Simulation summary

[HSE06] Tl2Cu6Se3S [Cm]: cell volume = 479.1 Å³, number of formula units Z = 2
[optB88-vdW] CaTiH4 [R-3m]: volume of the conventional unit cell (hexagonal axes, Z = 3) = 169.0 Å³
[PBEsol] ordered In2CTe0.5Se0.5 [R3m]: volume of the conventional unit cell (hexagonal axes) = 1113 Å³, number of atoms in the cell = 48
[PBEsol] MgCN2 [I-42d]: cell volume (Z = 8) = 444.2 Å³
[PET-OMat-S (machine-learned potential)] WPtAl [P4/nmm]: cell volume = 92.81 Å³, number of formula units Z = 2, volume per atom = 15.47 Å³
[r2SCAN+rVV10] V2Mo2O11 [R-3m]: conventional cell volume (hexagonal axes) = 616.0 Å³, number of formula units Z = 3, volume per atom = 13.69 Å³
[PBEsol] ordered Hf0.5Ti0.5O2 [Pc] (remark: doubtful: the pseudopotential, basis or grid may have caused an error): unit cell volume (12 atoms) = 129.3 Å³
[r2SCAN+rVV10] Mg4VO5 [C2/m]: cell volume V (Z = 2) = 186.2 Å³
[r²SCAN] chalcopyrite CuInSe2 [I-42d]: volume of the unit cell = 393.0 Å³, number of atoms in the cell = 16
[PBE+D3(BJ)] ZrHf2S4Se2 [P3m1]: conventional cell volume (Z = 1) = 202.6 Å³
[r2SCAN+SOC] ZrRuZn2 [P4/mmm]: unit cell volume (4 atoms) = 62.81 Å³, volume per atom = 15.70 Å³
[r2SCAN+D3(BJ)-ATM] Sr4N2HCl [R-3m]: conventional cell volume (hexagonal axes, 24 atoms) = 506.4 Å³
[PBEsol] HfZr3Ga2 [Fmm2]: unit cell volume = 469.1 Å³, number of formula units Z = 4, volume per atom = 19.54 Å³
[PET-MAD-S 1.6 (machine-learned potential)] SrPdAuSi2 [I-4m2]: unit cell volume = 191.0 Å³, number of formula units Z = 2, volume per atom = 19.10 Å³
[LDA] InSbTe3 [Amm2]: unit cell volume = 631.7 Å³, number of formula units Z = 4
[r2SCAN+U] Pb5Mn2O9 [Cm]: unit cell volume = 505.3 Å³, number of formula units Z = 2
[LAK] Al2AsSb [P-4m2]: volume of the conventional unit cell = 108.1 Å³, number of formula units Z = 1
[Stillinger-Weber (force field)] CdHgSTe [P3m1]: volume of the unit cell = 116.0 Å³, number of formula units Z = 1
[r2SCAN+rVV10] AgBiTe2 [R-3m]: volume of the conventional unit cell (hexagonal axes) = 349.7 Å³, number of atoms in the cell = 12, volume per atom = 29.14 Å³
[optB88-vdW] brownmillerite Sr2Co2O5 [Ima2]: cell volume V = 470.5 Å³, number of formula units Z = 4, volume per atom = 13.07 Å³
[PBEsol] HfCo5NiGe6 [Cmm2]: unit-cell volume (26 atoms) = 331.7 Å³, volume per atom = 12.76 Å³
[r²SCAN] Li2LaSb [Fm-3m]: unit cell volume = 336.8 Å³, number of formula units Z = 4
[r²SCAN] Cs2Ni3Te4 [Fmmm]: volume of the conventional unit cell (36 atoms) = 1154 Å³, volume per atom = 32.06 Å³
[r2SCAN+U] LiFe2CrV2O8 [Cm]: unit cell volume = 291.2 Å³, number of atoms in the cell = 28, volume per atom = 10.40 Å³